{"compound": "HfNiGa", "space_group": "P-62m", "system": "Ga migration by the interstitial mechanism, path: the easiest that leads in all three directions", "method": "r2SCAN on a learned potential's paths", "migration barrier Em for 3D percolation [eV]": 0.63}
{"compound": "gadolinium orthovanadate (GdVO4)", "space_group": "I41/amd", "system": "interstitial oxygen diffusion, path: the easiest that leads in all three directions", "method": "r2SCAN on a learned potential's paths", "migration barrier Em for 3D percolation [eV]": 1.24}